Simulation summary

r2SCAN+D3(BJ)-ATM run on monoclinic Cs2KHSe2O8 in C2/m finished: volume of the unit cell = 502.3 Å³, number of atoms in the cell = 28, volume per atom = 17.94 Å³
PET-OMat-S (machine-learned potential) run on trigonal Cu2Pt in P-3m1 finished: unit-cell volume = 39.95 Å³, number of formula units Z = 1
r²SCAN run on LaNi5Al2 in I4/mmm finished: cell volume (16 atoms) = 217.3 Å³
LDA run on triclinic Cu2InAlOSe3 in P1 finished: cell volume V = 152.2 Å³, number of atoms in the cell = 8, volume per atom = 19.03 Å³
GGA-PBEsol run on orthorhombic Ge2NbTiO8 in C222 finished: cell volume V (Z = 2) = 276.8 Å³, volume per atom = 11.53 Å³
r²SCAN run on NaCl-type SrS finished: unit cell volume = 220.7 Å³, number of atoms in the cell = 8
r2SCAN+rVV10 run on orthorhombic Ru3Te5 in Cmc2_1 finished: unit cell volume = 709.4 Å³, number of atoms in the cell = 32, volume per atom = 22.17 Å³
PBE+U run on Cs2V2O5F2 in C2/c finished: cell volume V (44 atoms) = 1005 Å³, volume per atom = 22.84 Å³
MACE-MPA-0 (machine-learned potential) run on orthorhombic Hf3SnO8 in Immm finished: cell volume V = 305.7 Å³, number of formula units Z = 2, volume per atom = 12.74 Å³
r2SCAN+U run on rhombohedral Cs2LiMo3F12 in R-3m finished: cell volume (hexagonal axes) = 925.0 Å³, number of atoms in the cell = 54
LDA run on rhombohedral ordered InTe0.5Se0.5 in R3m finished: conventional cell volume (hexagonal axes) = 367.2 Å³, number of atoms in the cell = 12, volume per atom = 30.60 Å³
r2SCAN+rVV10 run on monoclinic CuAuGeSe3 in Cc finished: unit cell volume = 551.8 Å³, number of formula units Z = 4, volume per atom = 22.99 Å³
GGA-PBEsol run on orthorhombic SrAgAsO4 in Cmcm finished: unit cell volume = 419.1 Å³, number of atoms in the cell = 28, volume per atom = 14.97 Å³
rev-vdW-DF2 run on MoSeTe in P3m1 finished: cell volume V = 68.36 Å³, number of formula units Z = 1
Tersoff (force field) run on monoclinic SiGe in Cm finished: volume of the conventional unit cell = 340.4 Å³, number of formula units Z = 8
LDA run on Cs2PbMgBr6 in Pmm2 finished: volume of the unit cell = 340.7 Å³, number of formula units Z = 1